Simulation summary

Ag2PbGaF8 in P2/m was studied in r²SCAN, where its unit-cell volume equals 173.2 Å³ and its number of atoms in the cell equals 12.

tetragonal Ag2AlGaSe4 in I-4 was studied in DFT-LDA, where its unit-cell volume equals 378.0 Å³ and its number of formula units Z equals 2.

tetragonal Rb3TiF7 in P4/mbm was studied in GGA-PBEsol, where its unit-cell volume equals 382.1 Å³ and its number of atoms in the cell equals 22.

GeSiO4 in P2/m was studied in SevenNet-l3i5 (machine-learned potential), where its unit-cell volume (6 atoms) equals 52.70 Å³.

Within r2SCAN+rVV10, rhombohedral Cs2SrCdBr6 in R-3m is found to have a unit-cell volume (hexagonal axes, 60 atoms) of 2230 Å³.

Within r²SCAN, orthorhombic SnGe3O8 in Immm is found to have a unit-cell volume of 240.2 Å³ and a number of formula units Z of 2.

Within MACE-MPA-0 (machine-learned potential), FeAs2 in Pnnm is found to have a unit-cell volume (6 atoms) of 89.32 Å³.

Within r²SCAN, hexagonal YZnAl in P6_3/mmc is found to have a unit-cell volume (12 atoms) of 247.1 Å³.

Within r²SCAN, BaUSiO6 in P42/m is found to have a unit-cell volume of 298.3 Å³ and a number of atoms in the cell of 18.

Within mBEEF, tetragonal Pb2TiZrO6 in P4mm (remark: doubtful: it relaxed to a cell whose proportions differ from the given one's by over 8%) is found to have a unit-cell volume (10 atoms) of 143.6 Å³.

CsRbTi4C2P2 in I4mm was studied in PET-OMat-S (machine-learned potential), where its unit-cell volume equals 488.5 Å³ and its number of formula units Z equals 2.

rhombohedral NaSmS2 in R-3m was studied in r2SCAN+rVV10, where its unit-cell volume (hexagonal axes) equals 280.0 Å³ and its number of formula units Z equals 3.

Within r2SCAN+rVV10, orthorhombic CsNa3I4 in Cmmm is found to have a unit-cell volume of 621.6 Å³ and a number of formula units Z of 2.

Within r²SCAN, orthorhombic Au2CdGeS4 in Amm2 is found to have a unit-cell volume of 368.7 Å³, a number of formula units Z of 2 and a volume per atom of 23.05 Å³.

tetragonal CsKAgNbS4 in I-4 was studied in r2SCAN+rVV10, where its unit-cell volume equals 469.1 Å³ and its number of atoms in the cell equals 16.

orthorhombic PbCd4Te5 in Imm2 was studied in HSE, where its unit-cell volume (20 atoms) equals 752.9 Å³.